Simulation summary

| Formula | Symmetry | System | Theory | Remark | Result |
|---|---|---|---|---|---|
| LiSmO2 | P21/c | - | DFT-r2SCAN | - | Pugh's ratio B/G 1.78; longitudinal wave velocity 5.64 km/s; transverse sound velocity 3.19 km/s; mean sound velocity v_m 3.55 km/s; θ_Debye 464 K; theoretical minimum κ_L 1.3 W/(m·K) |
| amorphous Si2N2O | - | Tl on Si's site, mean over sites, Fermi level at the valence band's top, against hcp Tl and Si | DFT-r2SCAN | the same calculation in HSE06 failed its lab check in oxides; a learned potential made the glass | E_f (q = 0) 7.16 eV; E_f (q = -1) 7.52 eV; E_f (q = -2) 10.22 eV |
| non-crystalline Si28.4Ca10.9B2.5O32N26.2 | - | - | r2SCAN+rVV10 | a learned potential made the glass | high-frequency relative permittivity (ε_∞) 3.15; ε_s 8.49 |
| Sc2NbCo2 | Immm | - | DFT-r2SCAN | - | D(E_F) 0.69 per eV per atom |
| CsRbGe2F6 | Pm | - | DFT-PBEsol | - | lattice parameter a 5.017 Å; b-axis lattice constant 5.907 Å; unit-cell parameter c 7.461 Å; D_calc 3.768 g/cm^3; mean nearest-neighbor separation 2.076 Å; conventional unit cell angle β 107.9 deg |
| LaAl5 | P6/mmm | - | DFT-r2SCAN | - | elongation at peak tensile stress 28 %; ideal tensile strength in the [001] direction 14.1 GPa |
| ScNiC2 | P4/nmm | - | phonons alone in r2SCAN, at 300 K | - | electron MFP at 300 K from r²SCAN 5.0 nm |
| SiSe | Cmc21 | - | r2SCAN+rVV10 | - | bulk modulus 23.3 GPa |
| Ba2OsAs2 | I4/mmm | - | MACE-MPA-0 (machine-learned potential) | without LO-TO splitting | highest phonon wavenumber at q = 0 (without LO–TO splitting) 284 cm⁻¹ |
| 2H-SiC | P63mc | - | DFT-HSE06 | or more | minimum vertical separation between the two lowest conduction bands near the CBM (HSE06) 3 eV; HSE06 minimum same-k energy spacing from the lowest conduction band to the next near the conduction band minimum (up to 5 eV) 5.00 eV |
| m-LaNbO4 | - | O_i center, in the growth regime where the defect forms most readily | r2SCAN with HSE06 band edges | further charges may be stable | defect formation energy of the +2 charge state for E_F at the valence band edge 0.05 eV; defect formation energy of the +1 charge state for E_F at the valence band edge 1.16 eV; defect formation energy of the 0 charge state for E_F at the valence band edge 2.19 eV; defect formation energy of the -1 charge state for E_F at the valence band edge 4.73 eV; defect formation energy of the -2 charge state for E_F at the valence band edge 7.01 eV |
| TaZr3SnO10 | R3m | - | SCAN+rVV10 | - | density of states within about 0.4 eV of the Fermi energy 0.131 states/eV per atom |